Calculated properties

We ran optB88-vdW on the zirconium titanium ruthenium nitride ZrTiRu2N4 [No. 47] (remark: another spin order may be lower) and found that its total magnetic moment per formula unit is 0.72 μB.

When the calcium ruthenium oxide Ca6RuO8 [No. 225] is calculated with r2SCAN meta-GGA, the total magnetic moment per formula unit is 0.00 μB.

When Ce2GeCl2 [No. 164] is calculated with HSE06+D3(BJ), the total magnetic moment per formula unit is 2.0 μB.

When the niobium carbide Nb2C3 [No. 220] is calculated with r2SCAN meta-GGA, the total magnetic moment per formula unit is 0.00 μB.

When the potassium bismuth indium sulfide K3Bi2InS6 [No. 12] is calculated with r²SCAN+rVV10, the total magnetic moment per formula unit is 0.00 μB.

We ran r2SCAN meta-GGA on the palladium tin telluride Pd5SnTe2 [No. 139] and found that its total magnetic moment per formula unit is 0.00 μB.

When SmPd5Cu4 [Cmmm] is calculated with r2SCAN meta-GGA (remark: 4f moments left out), the total magnetic moment per formula unit is 0.00 μB.

When SrNb2Se4 [Pbcm] is calculated with HSE06 hybrid DFT, the total magnetic moment per formula unit is 0.00 μB.